Calculations on Pt₃Ge (Cmcm) with DFT (r2SCAN) yield a bulk modulus of 210 GPa.
Calculations on CuBeO₂ (P4₁2₁2) with r2SCAN+U yield a bulk modulus of 165 GPa.
With MACE-MPA-0 (machine-learned potential), we obtain for YFe₂Ga₂C (P4/mmm) a bulk modulus of 136 GPa.
With DFT (r2SCAN), we obtain for Ti₂MoAl (P4/mmm) a bulk modulus of 145 GPa.